Calculated properties

SrNd2Te4 (space group P2/m) | Boltzmann equation in r2SCAN+rVV10 | fraction of the phonon thermal conductivity carried by interband tunneling at 300 K (r2SCAN BTE): 3.00 % | κ_lat anisotropy (most conductive over least conductive direction) at T = 300 K in r2SCAN with a dispersion correction: 1.9 | vdW-corrected r2SCAN phonon thermal conductivity κ_ph in the direction of poorest heat conduction at 300 K: 1.96 W m⁻¹ K⁻¹ | average frequency-normalised phonon broadening at 300 K from r2SCAN including dispersion interactions: 1.1 % | κ_l,avg (300 K, phonon BTE, r2SCAN): 2.95 W m⁻¹ K⁻¹
MnSb(10-11) (P63/mmc)/BaTe3(100) (P-421m) | r2SCAN+rVV10 (remark: this method failed a lab check: work of separation) | W_sep: 1.31 J/m2
NaHgP (space group P63/mmc), (10-11) slab | DFT-r2SCAN | γ_surf: 0.39 J/m2
CaInGe (space group P-62m) | DFT-r2SCAN (remark: metallic, and in good metals electrons carry most of the heat) | Pugh's ductility index (B/G): 2.74 | longitudinal sound velocity: 3.79 km/s | v_t: 1.88 km/s | mean acoustic wave velocity: 2.11 km/s | Debye characteristic temperature: 216 K | minimum lattice thermal conductivity: 0.50 W m⁻¹ K⁻¹
CrRh8Pt2 (space group C2/m) | DFT-r2SCAN | volume per atom: 13.9 Å³/atom
BaPdCu (space group P-6m2), spin-orbit: if heavy | DFT-r2SCAN | electrical resistivity of a square nanowire 8 nm wide at 300 K (r2SCAN, with any SOC correction): 20.9 uOhm cm
SrLa5 (space group P4/mmm) | DFT-r2SCAN | electronic DOS at the Fermi energy: 0.79 per eV per atom
BaSrOSe (space group Pca21) | r2SCAN+rVV10 | mean Ba Bader volume: 29.0 Å3 | mean Sr Bader volume: 21.1 Å3 | mean O Bader volume: 22.4 Å3 | mean Se Bader volume: 46.7 Å3
TaW3S8 (space group Imm2), As on the S site (site 4 of 4), 1 in 16 | r2SCAN+D3(BJ)-ATM (remark: doubtful: it includes the strain energy of another functional's geometry) | substitution energy E_sub: 2.32 eV
Pd4In (space group C2/m) | DFT-r2SCAN | In-site V_zz: -1.97 ×10²¹ V/m² | asymmetry parameter of the electric field gradient at In: 0.31 | magnitude of C_Q(In): 36.8 MHz | highest NQR transition frequency for In: 6.09 MHz
Sr3Ag2Al7 (space group R-3m) | DFT-r2SCAN | Ag-site V_zz: -5.00 ×10²¹ V/m² | asymmetry parameter of the electric field gradient at Ag: 0.00
cuprite (Cu2O) | r2SCAN + SOC (remark: The undoped crystal's own electrons and holes change the coefficient by 10 μV/K or more up to 10¹⁸ per cm³ at 600 K and up to 10¹⁹ at 900 K, and the second set's often at heavier doping and lower temperature too. Those values, of which some even have their sign reversed, hang on the gap, and on giving electrons and holes the same relaxation time. r2SCAN usually makes a gap too narrow. HSE06 gives these bands a gap of 1.92 eV) | ratio of electrical conductivity to relaxation time at 600 K without doping: 0.0044 ×10¹⁸ per Ω m s | ratio of electrical conductivity to relaxation time at 900 K without doping: 0.095 ×10¹⁸ per Ω m s
Sc8Si (space group I4/mmm), on the lattice of Hf8Si | DFT-r2SCAN | mean density of states in a window of roughly ±0.2 eV centred on E_F: 1.589 states/eV per atom | polycrystalline shear modulus in the Voigt-Reuss-Hill approximation: 30.83 GPa | Young's modulus E in the Hill approximation: 82.02 GPa | elastic stiffness constant C11: 130.2 GPa | elastic stiffness constant C12: 42.42 GPa | elastic stiffness constant C13: 70.51 GPa
Ag2TcI6 (space group R-3) | r2SCAN+rVV10 | m_e* (DOS): 3.3 m_e | 300 K effective density of conduction-band states N_C: 1.5e+20 per cm³ | energy offset of the next same-spin conduction band: 0.06 eV | hole effective mass: 1.7 m_e | m_dh*: 3.5 m_e | N_V (300 K): 1.6e+20 per cm³
Ag8GaAl2 (space group C2/m) | DFT-r2SCAN | mean Ag Bader volume: 18.2 Å3 | mean Ga Bader volume: 15.6 Å3 | mean Al Bader volume: 11.4 Å3
Sc3Ir4Sn (space group R-3m) | DFT-r2SCAN | fractional change in magnetic moment per fractional change in volume: 2.20 | modulus of hydrostatic compression: 187 GPa
Cs5ThSe4 (space group C2/m) | r2SCAN+rVV10 | N(E_F) with SOC: 0.19 per eV per atom
VFe2NiPt (space group P2/c), 2 + 2 superlattice | MACE-MPA-0 (machine-learned potential) | polycrystalline shear modulus in the Voigt-Reuss-Hill approximation: 76.31 GPa | Young's modulus E in the Hill approximation: 201.0 GPa | Hill-averaged Poisson ratio: 0.317 | aggregate compressional wave velocity V_P: 5.104 km/s | polycrystalline shear wave velocity: 2.641 km/s | elastic Debye temperature θ_D: 377.9 K
Y2Ni3AlGe4 (space group P-4m2) | DFT-r2SCAN | mean Y Bader volume: 15.1 Å3 | mean Ni Bader volume: 15.0 Å3 | mean Al Bader volume: 7.9 Å3 | mean Ge Bader volume: 20.1 Å3
delafossite AgFeO2 (space group R-3m) | r2SCAN+U and HSE06 | position of the strongest infrared absorption band: 329 cm^-1 | IR intensity of the most intense mode: 2055 km/mol | sum of IR intensities: 2846 km/mol | max. polar LO freq.: 651 cm^-1
15R-ZnS (space group R3m), Li on the Zn site, site 3a at 0 0 0 | r2SCAN with HSE06 band edges (remark: further charges may be stable) | unpaired-spin count for q = 0: 1 | unpaired-spin count for q = -1: 0.00
Sr3Si2P4 (space group C2/c) | r2SCAN + SOC (remark: The undoped crystal's own electrons and holes change the coefficient by 10 μV/K or more up to 10¹⁸ per cm³ at 900 K, and the second set's often at heavier doping and lower temperature too. Those values hang on the gap, and on giving electrons and holes the same relaxation time. r2SCAN usually makes a gap too narrow. HSE06 gives these bands a gap of 1.56 eV) | undoped thermopower S at 600 K with relaxation time inversely proportional to the DOS: -978 uV/K | undoped thermopower S at 900 K with relaxation time inversely proportional to the DOS: -659 uV/K
ScPd2Zn2 (space group C2/m), (0 0 1) slab, Zn-terminated, with Pd beneath | DFT-r2SCAN | γ_surf: 1.32 J/m2
Rb2MnPdBr6 (space group Fm-3m) | r2SCAN+U+rVV10 | highest NQR transition frequency for Br: 125 MHz